Q: What does DFT (PBE) give for cubic Ba₄Fe₃MnO₁₂ (space group Im3̄, cubic)?
A: The E_f is -1.97 eV/atom.

Q: What does DFT (r2SCAN) give for Li5TlB4 (space group P-3m1)?
A: The E_f is -0.15 eV/atom.

Q: What does DFT (r2SCAN) give for Rb2Cu5S6 (space group P-4m2)?
A: The E_f is -0.54 eV/atom.

Q: What does DFT (r2SCAN) give for tetragonal InPt₂U₂ (space group P4/mbm, tetragonal)?
A: The E_f is -0.80 eV/atom.

Q: What does DFT (r2SCAN) give for Ni2AlSi3 (space group Pn-3m)?
A: The E_f is -0.47 eV/atom.

Q: What does r2SCAN+rVV10 give for rhombohedral Bi₂Br₉K₃ (space group R32, rhombohedral)?
A: The E_f is -1.30 eV/atom.

Q: What does DFT (r2SCAN) give for cubic ScZr₃ (space group Pm3̄m, cubic)?
A: The E_f is 0.04 eV/atom.

Task: estimate the PBE+D3(BJ) result for hexagonal MoS₄Zr (space group P6̄m2, hexagonal).
Answer: E_f -1.15 eV/atom

Task: estimate the optB86b-vdW result for SbNH3Cl5 (space group P1).
Answer: E_f -0.67 eV/atom

Task: estimate the DFT (r2SCAN) result for MgPdSe (space group F-43m).
Answer: E_f -0.72 eV/atom

Task: estimate the DFT (PBEsol) result for monoclinic GeSb₄Sn₇ (space group P2, monoclinic).
Answer: E_f 0.03 eV/atom

Task: estimate the r2SCAN+rVV10 result for Cd2Cl5(CN) (space group Cm).
Answer: E_f -0.55 eV/atom

Task: estimate the DFT (r2SCAN) result for trigonal BiF₆PbTl (space group P3̄, trigonal).
Answer: E_f -2.43 eV/atom

Q: What does LAK give for CsRbO6Br2 (space group R3m) (remark: doubtful: it includes the strain energy of another functional's geometry)?
A: The E_f is -0.82 eV/atom.

Q: What does DFT (r2SCAN) give for tetragonal Al₈Fe₄Ir (space group I4/mmm, tetragonal)?
A: The E_f is -0.37 eV/atom.

Q: What does DFT (PBE) give for tetragonal Al₂As₂GaSb (space group I4̄m2, tetragonal)?
A: The E_f is -0.31 eV/atom.